r2SCAN run on Ba2MgIn3Ge4 in #115 finished: reflectivity (450 nm) = 56 %, reflectivity (550 nm) = 52 %, reflectivity (633 nm) = 49 %, reflectivity (650 nm) = 49 %
r2SCAN run on Mg4Ag2Zn in #166 finished: reflectivity (450 nm) = 83 %, reflectivity (550 nm) = 82 %, reflectivity (633 nm) = 74 %, reflectivity (650 nm) = 72 %
r2SCAN run on La2NiGa3 in Cm finished: reflectivity (450 nm) = 54 %, reflectivity (550 nm) = 53 %, reflectivity (633 nm) = 53 %, reflectivity (650 nm) = 52 %
r2SCAN run on Mg3In12Bi in P4/mmm finished: reflectivity (450 nm) = 88 %, reflectivity (550 nm) = 89 %, reflectivity (633 nm) = 89 %, reflectivity (650 nm) = 89 %
r2SCAN run on Ni2Rh in Cmcm finished: reflectivity (450 nm) = 70 %, reflectivity (550 nm) = 70 %, reflectivity (633 nm) = 70 %, reflectivity (650 nm) = 70 %
r2SCAN run on La3Mg7Ga4 in #12 finished: reflectivity (450 nm) = 59 %, reflectivity (550 nm) = 57 %, reflectivity (633 nm) = 58 %, reflectivity (650 nm) = 59 %
r2SCAN run on Sc2ZrN2 in #71 finished: reflectivity (450 nm) = 31 %, reflectivity (550 nm) = 44 %, reflectivity (633 nm) = 51 %, reflectivity (650 nm) = 52 %
r2SCAN run on LaNi6As4 in #187 finished: reflectivity (450 nm) = 41 %, reflectivity (550 nm) = 46 %, reflectivity (633 nm) = 47 %, reflectivity (650 nm) = 47 %
r2SCAN run on Pt9Sn2Sb in P4/mmm finished: reflectivity (450 nm) = 59 %, reflectivity (550 nm) = 63 %, reflectivity (633 nm) = 59 %, reflectivity (650 nm) = 59 %
r2SCAN run on LaMg2Au2Ge2 in #166 finished: reflectivity (450 nm) = 51 %, reflectivity (550 nm) = 48 %, reflectivity (633 nm) = 48 %, reflectivity (650 nm) = 48 %
r2SCAN run on ZrTi2Ni in Cmcm finished: reflectivity (450 nm) = 53 %, reflectivity (550 nm) = 55 %, reflectivity (633 nm) = 60 %, reflectivity (650 nm) = 60 %
r2SCAN+rVV10 run on Ca2Sn2Bi3 in #12 finished: reflectivity (450 nm) = 58 %, reflectivity (550 nm) = 53 %, reflectivity (633 nm) = 52 %, reflectivity (650 nm) = 52 %
r2SCAN run on Ta3Ru5B2 in #127 finished: reflectivity (450 nm) = 57 %, reflectivity (550 nm) = 55 %, reflectivity (633 nm) = 54 %, reflectivity (650 nm) = 53 %
r2SCAN run on CaCuAg2Al2 in #65 finished: reflectivity (450 nm) = 53 %, reflectivity (550 nm) = 57 %, reflectivity (633 nm) = 59 %, reflectivity (650 nm) = 61 %
r2SCAN run on Sc2MgHf in #166 finished: reflectivity (450 nm) = 57 %, reflectivity (550 nm) = 55 %, reflectivity (633 nm) = 58 %, reflectivity (650 nm) = 58 %
r2SCAN run on Pd3GeAs in #26 finished: reflectivity (450 nm) = 52 %, reflectivity (550 nm) = 53 %, reflectivity (633 nm) = 57 %, reflectivity (650 nm) = 58 %
r2SCAN run on Sc5ZrP6 in C2/m finished: reflectivity (450 nm) = 40 %, reflectivity (550 nm) = 42 %, reflectivity (633 nm) = 40 %, reflectivity (650 nm) = 40 %
r2SCAN run on Au7In2SnBi2 in #12 finished: reflectivity (450 nm) = 69 %, reflectivity (550 nm) = 75 %, reflectivity (633 nm) = 77 %, reflectivity (650 nm) = 78 %
r2SCAN run on ZrRu5Al4 in P4/mmm finished: reflectivity (450 nm) = 45 %, reflectivity (550 nm) = 40 %, reflectivity (633 nm) = 37 %, reflectivity (650 nm) = 37 %
r2SCAN run on CuAu3Ga2 in #59 finished: reflectivity (450 nm) = 60 %, reflectivity (550 nm) = 70 %, reflectivity (633 nm) = 74 %, reflectivity (650 nm) = 74 %
r2SCAN run on PdAg2Zn4 in #10 finished: reflectivity (450 nm) = 65 %, reflectivity (550 nm) = 71 %, reflectivity (633 nm) = 78 %, reflectivity (650 nm) = 79 %
r2SCAN run on YZrP2 in #123 finished: reflectivity (450 nm) = 36 %, reflectivity (550 nm) = 33 %, reflectivity (633 nm) = 32 %, reflectivity (650 nm) = 32 %
r2SCAN run on Ti5Ru4In in #123 finished: reflectivity (450 nm) = 61 %, reflectivity (550 nm) = 59 %, reflectivity (633 nm) = 57 %, reflectivity (650 nm) = 57 %
r2SCAN run on Ca5Si4 in #12 finished: reflectivity (450 nm) = 46 %, reflectivity (550 nm) = 46 %, reflectivity (633 nm) = 40 %, reflectivity (650 nm) = 40 %